{"compound": "TiGeSi₂O₈", "space_group": "P3m1, No. 156", "method": "rSCAN", "volume of the unit cell (Z = 1) [Å³]": 232.9}
{"compound": "Sn2MoS2", "space_group": "Amm2", "method": "vdW-DF-cx", "volume of the unit cell (10 atoms) [Å³]": 214.1}
{"compound": "In₂Sc₂YN₅", "space_group": "R3m, No. 160", "method": "PBEsol", "volume of the unit cell (hexagonal axes, 30 atoms) [Å³]": 370.5}
{"compound": "ordered In₀.₂₅Ga₀.₇₅Sb", "space_group": "Cm, No. 8", "method": "PBEsol", "volume of the unit cell (16 atoms) [Å³]": 480.1, "volume per atom [Å³]": 30.00}
{"compound": "NiIr", "space_group": "P4/mmm, No. 123", "method": "PBEsol", "volume of the unit cell (2 atoms) [Å³]": 24.59, "volume per atom [Å³]": 12.29}
{"compound": "Ir₆LaK₃O₁₉", "space_group": "R3, No. 146", "method": "r²SCAN", "volume of the unit cell (hexagonal axes) [Å³]": 1232, "number of formula units Z": 3, "volume per atom [Å³]": 14.16}
{"compound": "Mo₂Nb₅Ta₅", "space_group": "P4/mmm, No. 123", "method": "r²SCAN", "volume of the unit cell [Å³]": 210.5, "number of formula units Z": 1}
{"compound": "Ba3CuScZrO7", "space_group": "P4/nmm", "method": "r²SCAN", "volume of the unit cell [Å³]": 423.0, "number of formula units Z": 2}
{"compound": "NaAl2I7", "space_group": "Fdd2", "method": "PBE", "volume of the unit cell [Å³]": 5921, "number of atoms in the cell": 80}
{"compound": "Zn₃Rh₄Sb", "space_group": "I4/mmm, No. 139", "method": "r²SCAN", "volume of the unit cell [Å³]": 225.8, "number of formula units Z": 2}
{"compound": "VAl₂O₅", "space_group": "Cmcm, No. 63", "method": "HSE06", "volume of the unit cell [Å³]": 319.4, "number of atoms in the cell": 32}
{"compound": "KZn₄B₃O₉", "space_group": "P2/c, No. 13", "method": "r²SCANh", "volume of the unit cell [Å³]": 428.4, "number of formula units Z": 2}
{"compound": "Re2SSeTe2", "space_group": "P3m1", "method": "PBE+D3(BJ)", "volume of the unit cell [Å³]": 122.7, "number of formula units Z": 1, "volume per atom [Å³]": 20.46}
{"compound": "NiPd6Tl", "space_group": "P4/mmm", "method": "r²SCAN", "volume of the unit cell (8 atoms) [Å³]": 123.0}
{"compound": "Bi₂Sb₂PO₄Cl", "space_group": "Cm, No. 8", "method": "PBE", "volume of the unit cell (Z = 2) [Å³]": 377.0}
{"compound": "ordered MgTe₀.₇₅Se₀.₂₅", "space_group": "Amm2, No. 38", "method": "PET-OMAD-S (machine-learned potential)", "volume of the unit cell (16 atoms) [Å³]": 524.3}
{"compound": "K3ClBr2", "space_group": "P-6m2", "method": "PET-OMat-S (machine-learned potential)", "volume of the unit cell (6 atoms) [Å³]": 216.5}
{"compound": "PtIr2Cu3", "space_group": "P-6m2", "method": "r²SCAN+SOC", "volume of the unit cell (6 atoms) [Å³]": 80.06}
{"compound": "AlRu₇", "space_group": "Fm3̄m, No. 225", "method": "PET-MAD-S 1.6 (machine-learned potential)", "volume of the unit cell [Å³]": 434.9, "number of formula units Z": 4}
{"compound": "SrNi2HfO6", "space_group": "R-3c", "method": "PBE+U", "volume of the unit cell (hexagonal axes, Z = 6) [Å³]": 844.2}
{"compound": "SrCaB4C4", "space_group": "P4/mcc", "method": "HSE06", "volume of the unit cell (20 atoms) [Å³]": 225.2}
{"compound": "Ni₁₂GdB₆", "space_group": "R3̄m, No. 166", "method": "PBE+U", "volume of the unit cell (hexagonal axes) [Å³]": 575.7, "number of atoms in the cell": 57, "volume per atom [Å³]": 10.10}
{"compound": "Pb₂BO₃Br", "space_group": "P321, No. 150", "method": "mBEEF", "volume of the unit cell (Z = 1) [Å³]": 151.2, "volume per atom [Å³]": 21.60}
{"compound": "GeSeS", "space_group": "I2₁2₁2₁, No. 24", "method": "r²SCAN+rVV10", "volume of the unit cell (12 atoms) [Å³]": 302.3}
{"compound": "AgLaCa₂F₈", "space_group": "I4/mmm, No. 139", "method": "PBEsol", "volume of the unit cell [Å³]": 346.1, "number of atoms in the cell": 24}
{"compound": "RbNaSO4", "space_group": "P21/m", "method": "r²SCAN", "volume of the unit cell (Z = 2) [Å³]": 209.4}
{"compound": "Li2O", "space_group": "P2/m", "method": "r²SCANh", "volume of the unit cell (Z = 3) [Å³]": 74.07, "volume per atom [Å³]": 8.230}
{"compound": "PTe", "space_group": "I4/mmm, No. 139", "method": "r²SCAN-L", "volume of the unit cell (Z = 4) [Å³]": 204.9}
{"compound": "C6H6LaNO8S", "space_group": "P-1", "method": "r²SCAN+rVV10", "volume of the unit cell [Å³]": 486.7, "number of formula units Z": 2}
{"compound": "Au₅SrBa₄", "space_group": "P4/mmm, No. 123", "method": "r²SCAN", "volume of the unit cell [Å³]": 309.0, "number of formula units Z": 1, "volume per atom [Å³]": 30.90}
{"compound": "AsGa₃N₄", "space_group": "P3m1, No. 156", "method": "PBEsol", "volume of the unit cell (Z = 1) [Å³]": 99.12}
{"compound": "Gd2Mn12Co5", "space_group": "R-3m", "method": "PBE+U", "volume of the unit cell (hexagonal axes) [Å³]": 758.1, "number of formula units Z": 3, "volume per atom [Å³]": 13.30}